First-principles data

Calculations on Tl2Fe2Br7 (Cm) with r2SCAN+U+rVV10 yield an electron effective mass in a direction tilted 9 degrees from the c axis of 8.1 m₀, an electron effective mass at 9° from the normal to the bc plane of 19 m₀ and an electron effective mass along the b axis of 22 m₀.
With r2SCAN, we obtain for LaCuTa₂O₇Cl (P4/mmm, tetragonal) a conduction-band effective mass parallel to the ab plane of 3.0 m₀ and an electron mass parallel to the c-axis of 4.1 m₀.
Calculations on TlHgGaF₆ (P312, trigonal) with r2SCAN yield a conduction-band effective mass parallel to the ab plane of 0.74 m₀ and an electron mass parallel to the c-axis of 0.86 m₀.
With r2SCAN+rVV10, we obtain for C10H20O7 (P-1) an electron effective mass at 6° from [11̄0] of 0.82 m₀, an effective mass m_n* for electrons 20° away from the a axis of 1.2 m₀ and an electron effective mass in a direction tilted 8 degrees from the c axis of 2.9 m₀.
With r2SCAN, we obtain for Sr₂ZnO₂BrCl (I4mm, tetragonal) a conduction-band effective mass parallel to the ab plane of 0.33 m₀ and an electron mass parallel to the c-axis of 0.70 m₀.
Calculations on C₃H₃N₇O₃ (P1̄, triclinic) with r2SCAN+rVV10 yield an electron effective mass at 26° from [111] of 20 m₀, an electron effective mass at 13° from [11̄0] of 30 m₀ and an electron effective mass in a direction tilted 19 degrees from the c axis of 44 m₀.
Calculations on CuCoCrO₄ (P4₁22, tetragonal) with r2SCAN+U yield a conduction-band effective mass parallel to the ab plane of 6.5 m₀ and an electron mass parallel to the c-axis of 2.8 m₀.
With r2SCAN+rVV10, we obtain for ammonium dithiocarbamate (Cc, monoclinic) an effective mass m_n* for electrons 14° away from the a axis of 1.4 m₀, an electron effective mass at 14° from the normal to the ab plane of 2.1 m₀ and an electron effective mass along the b axis of 3.1 m₀.
With r2SCAN, we obtain for γ-triphosphorus pentanitride an electron effective mass along the b axis of 0.85 m₀, an effective mass of electrons along the crystallographic a axis of 0.87 m₀ and an electron mass parallel to the c-axis of 1.6 m₀.
With r2SCAN, we obtain for RaPdF₄ (Cmc2₁, orthorhombic) an effective mass of electrons along the crystallographic a axis of 2.4 m₀ and an electron mass parallel to the c-axis of 8.1 m₀.
With r2SCAN+rVV10, we obtain for C₂₃H₁₆S (P1̄, triclinic) an effective mass m_n* for electrons 4° away from the a axis of 2.4 m₀, an electron effective mass at 11° from the normal to the ab plane of 11 m₀ and an effective electron mass at 9° to the b* axis of 49 m₀.
Calculations on ordered LiSn₀.₅Ge₀.₅Se₂ (Cm, monoclinic) with r2SCAN+rVV10 yield an electron effective mass in a direction tilted 6 degrees from the c axis of 0.24 m₀, an electron effective mass along the b axis of 0.85 m₀ and an electron effective mass at 6° from the normal to the bc plane of 0.98 m₀.
Calculations on BiCrTiO₆ (P4₂nm, tetragonal) with r2SCAN+U yield a conduction-band effective mass parallel to the ab plane of 1.0 m₀ and an electron mass parallel to the c-axis of 4.0 m₀.
With r2SCAN+rVV10, we obtain for NaHgAlCl₄ (P2₁/m, monoclinic) an electron effective mass at 13° from [101̄] of 0.45 m₀, an electron effective mass at 4° from [101] of 0.57 m₀ and an electron effective mass along the b axis of 1.1 m₀.
Calculations on LaAg₆F₁₂ (R3̄, rhombohedral) with r2SCAN yield a conduction-band effective mass parallel to the ab plane of 3.4 m₀ and an electron mass parallel to the c-axis of 18 m₀.
With r2SCAN+rVV10, we obtain for K₂SrCdBi₂ (Pmc2₁, orthorhombic) an electron mass parallel to the c-axis of 0.043 m₀, an effective mass of electrons along the crystallographic a axis of 0.044 m₀ and an electron effective mass along the b axis of 0.097 m₀.